In2CrF6 (P-1, no. 2) by r2SCAN+U → molar heat capacity at constant volume at 50 K 49.5 J/(mol K), molar heat capacity at constant volume at 100 K 107.1 J/(mol K), molar heat capacity at constant volume at 200 K 171.9 J/(mol K), molar heat capacity at constant volume at 298 K 196.2 J/(mol K), molar heat capacity at constant volume at 600 K 216.9 J/(mol K), molar heat capacity at constant volume at 1000 K 221.4 J/(mol K)
La6BiO12 (R-3, no. 148) by DFT (r2SCAN) → molar heat capacity at constant volume at 50 K 87 J/(mol K), molar heat capacity at constant volume at 100 K 213 J/(mol K), molar heat capacity at constant volume at 200 K 355 J/(mol K), molar heat capacity at constant volume at 298 K 410 J/(mol K), molar heat capacity at constant volume at 600 K 456 J/(mol K), molar heat capacity at constant volume at 1000 K 467 J/(mol K)
Pb6MoO6(BO3)2 (Cmcm, no. 63) by r2SCAN+rVV10 → molar heat capacity at constant volume at 50 K 151 J/(mol K), molar heat capacity at constant volume at 100 K 246 J/(mol K), molar heat capacity at constant volume at 200 K 344 J/(mol K), molar heat capacity at constant volume at 298 K 401 J/(mol K), molar heat capacity at constant volume at 600 K 475 J/(mol K), molar heat capacity at constant volume at 1000 K 504 J/(mol K)
LiPrO2 (P21/c) by DFT (r2SCAN) → molar heat capacity at constant volume at 50 K 10.8 J/(mol K), molar heat capacity at constant volume at 100 K 32.0 J/(mol K), molar heat capacity at constant volume at 200 K 64.8 J/(mol K), molar heat capacity at constant volume at 298 K 80.4 J/(mol K), molar heat capacity at constant volume at 600 K 94.0 J/(mol K), molar heat capacity at constant volume at 1000 K 97.6 J/(mol K)
ordered MgSnAs0.5P1.5 (C2, no. 5) by r2SCAN+rVV10 → molar heat capacity at constant volume at 50 K 24.0 J/(mol K), molar heat capacity at constant volume at 100 K 50.0 J/(mol K), molar heat capacity at constant volume at 200 K 79.2 J/(mol K), molar heat capacity at constant volume at 298 K 89.2 J/(mol K), molar heat capacity at constant volume at 600 K 96.8 J/(mol K), molar heat capacity at constant volume at 1000 K 98.8 J/(mol K)
Rb4SiTe4 (P42/nmc) by r2SCAN+rVV10 → molar heat capacity at constant volume at 50 K 141.3 J/(mol K), molar heat capacity at constant volume at 100 K 185.4 J/(mol K), molar heat capacity at constant volume at 200 K 209.7 J/(mol K), molar heat capacity at constant volume at 298 K 216.9 J/(mol K), molar heat capacity at constant volume at 600 K 222.3 J/(mol K), molar heat capacity at constant volume at 1000 K 224.1 J/(mol K)
BaZnOTe (P63mc, no. 186) by r2SCAN+rVV10 → molar heat capacity at constant volume at 50 K 38.4 J/(mol K), molar heat capacity at constant volume at 100 K 64.8 J/(mol K), molar heat capacity at constant volume at 200 K 84.8 J/(mol K), molar heat capacity at constant volume at 298 K 92.0 J/(mol K), molar heat capacity at constant volume at 600 K 97.6 J/(mol K), molar heat capacity at constant volume at 1000 K 98.8 J/(mol K)
NaSi3BO8 (P-1) by DFT (r2SCAN) → molar heat capacity at constant volume at 50 K 25 J/(mol K), molar heat capacity at constant volume at 100 K 70 J/(mol K), molar heat capacity at constant volume at 200 K 142 J/(mol K), molar heat capacity at constant volume at 298 K 192 J/(mol K), molar heat capacity at constant volume at 600 K 270 J/(mol K), molar heat capacity at constant volume at 1000 K 302 J/(mol K)
VS3 (P21/m, no. 11) by r2SCAN+rVV10 → molar heat capacity at constant volume at 50 K 14.0 J/(mol K), molar heat capacity at constant volume at 100 K 41.6 J/(mol K), molar heat capacity at constant volume at 200 K 73.2 J/(mol K), molar heat capacity at constant volume at 298 K 85.6 J/(mol K), molar heat capacity at constant volume at 600 K 95.6 J/(mol K), molar heat capacity at constant volume at 1000 K 98.4 J/(mol K)
Hg2ZnTe3 (Cc, no. 9) by r2SCAN+rVV10 → molar heat capacity at constant volume at 50 K 82.2 J/(mol K), molar heat capacity at constant volume at 100 K 123.0 J/(mol K), molar heat capacity at constant volume at 200 K 142.2 J/(mol K), molar heat capacity at constant volume at 298 K 145.8 J/(mol K), molar heat capacity at constant volume at 600 K 148.8 J/(mol K), molar heat capacity at constant volume at 1000 K 149.4 J/(mol K)
Ta4Fe2N (Fd-3m, no. 227) by DFT (r2SCAN) → molar heat capacity at constant volume at 50 K 37.1 J/(mol K), molar heat capacity at constant volume at 100 K 93.8 J/(mol K), molar heat capacity at constant volume at 200 K 138.6 J/(mol K), molar heat capacity at constant volume at 298 K 154.7 J/(mol K), molar heat capacity at constant volume at 600 K 168.7 J/(mol K), molar heat capacity at constant volume at 1000 K 172.2 J/(mol K)
Rb6I5 (C2/m, no. 12) by r2SCAN+rVV10 → molar heat capacity at constant volume at 50 K 214 J/(mol K), molar heat capacity at constant volume at 100 K 257 J/(mol K), molar heat capacity at constant volume at 200 K 270 J/(mol K), molar heat capacity at constant volume at 298 K 273 J/(mol K), molar heat capacity at constant volume at 600 K 274 J/(mol K), molar heat capacity at constant volume at 1000 K 274 J/(mol K)
Ta2RuPtSn2 (I-42d, no. 122) by DFT (r2SCAN) → molar heat capacity at constant volume at 50 K 43.2 J/(mol K), molar heat capacity at constant volume at 100 K 99.6 J/(mol K), molar heat capacity at constant volume at 200 K 133.8 J/(mol K), molar heat capacity at constant volume at 298 K 142.2 J/(mol K), molar heat capacity at constant volume at 600 K 147.6 J/(mol K), molar heat capacity at constant volume at 1000 K 148.8 J/(mol K)
Cu3ZnCr8Se16 (R3m) by DFT (r2SCAN) → molar heat capacity at constant volume at 50 K 182 J/(mol K), molar heat capacity at constant volume at 100 K 431 J/(mol K), molar heat capacity at constant volume at 200 K 608 J/(mol K), molar heat capacity at constant volume at 298 K 655 J/(mol K), molar heat capacity at constant volume at 600 K 686 J/(mol K), molar heat capacity at constant volume at 1000 K 694 J/(mol K)
BaAl2Te4 (P4/nbm, no. 125) by r2SCAN+rVV10 → molar heat capacity at constant volume at 50 K 80.5 J/(mol K), molar heat capacity at constant volume at 100 K 122.5 J/(mol K), molar heat capacity at constant volume at 200 K 154.7 J/(mol K), molar heat capacity at constant volume at 298 K 164.5 J/(mol K), molar heat capacity at constant volume at 600 K 172.2 J/(mol K), molar heat capacity at constant volume at 1000 K 173.6 J/(mol K)
Na4SiO4 (P-1, no. 2) by DFT (r2SCAN) → molar heat capacity at constant volume at 50 K 24.3 J/(mol K), molar heat capacity at constant volume at 100 K 79.2 J/(mol K), molar heat capacity at constant volume at 200 K 143.1 J/(mol K), molar heat capacity at constant volume at 298 K 173.7 J/(mol K), molar heat capacity at constant volume at 600 K 207.0 J/(mol K), molar heat capacity at constant volume at 1000 K 217.8 J/(mol K) [experiment: heat capacity = 43.79 cal/(mol K) (single crystal, 298 K)]
Cu2HfTeSeS (C2/m, no. 12) by DFT (r2SCAN) → molar heat capacity at constant volume at 50 K 52.2 J/(mol K), molar heat capacity at constant volume at 100 K 100.8 J/(mol K), molar heat capacity at constant volume at 200 K 133.2 J/(mol K), molar heat capacity at constant volume at 298 K 141.6 J/(mol K), molar heat capacity at constant volume at 600 K 147.6 J/(mol K), molar heat capacity at constant volume at 1000 K 148.8 J/(mol K)
CaMn2Sb2 (P-3m1, no. 164) by r2SCAN+rVV10 → molar heat capacity at constant volume at 50 K 45.5 J/(mol K), molar heat capacity at constant volume at 100 K 89.5 J/(mol K), molar heat capacity at constant volume at 200 K 114.0 J/(mol K), molar heat capacity at constant volume at 298 K 119.5 J/(mol K), molar heat capacity at constant volume at 600 K 123.5 J/(mol K), molar heat capacity at constant volume at 1000 K 124.0 J/(mol K)
AlSiTe (R-3m, no. 166) by r2SCAN+rVV10 → molar heat capacity at constant volume at 50 K 19.2 J/(mol K), molar heat capacity at constant volume at 100 K 36.6 J/(mol K), molar heat capacity at constant volume at 200 K 57.6 J/(mol K), molar heat capacity at constant volume at 298 K 65.7 J/(mol K), molar heat capacity at constant volume at 600 K 72.3 J/(mol K), molar heat capacity at constant volume at 1000 K 73.8 J/(mol K)
tetragonal LiInO2 by DFT (r2SCAN) → molar heat capacity at constant volume at 50 K 11.6 J/(mol K), molar heat capacity at constant volume at 100 K 34.8 J/(mol K), molar heat capacity at constant volume at 200 K 66.4 J/(mol K), molar heat capacity at constant volume at 298 K 81.2 J/(mol K), molar heat capacity at constant volume at 600 K 94.4 J/(mol K), molar heat capacity at constant volume at 1000 K 97.6 J/(mol K)
Ni2HfGeO6 (R3, no. 146) by r2SCAN+U → molar heat capacity at constant volume at 50 K 19 J/(mol K), molar heat capacity at constant volume at 100 K 67 J/(mol K), molar heat capacity at constant volume at 200 K 146 J/(mol K), molar heat capacity at constant volume at 298 K 188 J/(mol K), molar heat capacity at constant volume at 600 K 231 J/(mol K), molar heat capacity at constant volume at 1000 K 242 J/(mol K)
Na2Zn(OH)4 (P21/c, no. 14) by DFT (r2SCAN) → molar heat capacity at constant volume at 50 K 33 J/(mol K), molar heat capacity at constant volume at 100 K 84 J/(mol K), molar heat capacity at constant volume at 200 K 144 J/(mol K), molar heat capacity at constant volume at 298 K 176 J/(mol K), molar heat capacity at constant volume at 600 K 218 J/(mol K), molar heat capacity at constant volume at 1000 K 236 J/(mol K)
CdCl2-type CdBr2 by r2SCAN+rVV10 → molar heat capacity at constant volume at 50 K 38.7 J/(mol K), molar heat capacity at constant volume at 100 K 61.2 J/(mol K), molar heat capacity at constant volume at 200 K 70.8 J/(mol K), molar heat capacity at constant volume at 298 K 72.9 J/(mol K), molar heat capacity at constant volume at 600 K 74.4 J/(mol K), molar heat capacity at constant volume at 1000 K 74.7 J/(mol K) [experiment: heat capacity = 76.65 J/(mol K) (298 K)]
ThCr2Si2-type SmIr2Si2 by DFT (r2SCAN) → molar heat capacity at constant volume at 50 K 30.5 J/(mol K), molar heat capacity at constant volume at 100 K 65.5 J/(mol K), molar heat capacity at constant volume at 200 K 99.0 J/(mol K), molar heat capacity at constant volume at 298 K 111.5 J/(mol K), molar heat capacity at constant volume at 600 K 121.0 J/(mol K), molar heat capacity at constant volume at 1000 K 123.5 J/(mol K)